C3 Nb2 Ta1 (P-3m1) by r2SCAN meta-GGA -> cell volume V (6 atoms) 67.24 Å³, volume per atom 11.21 Å³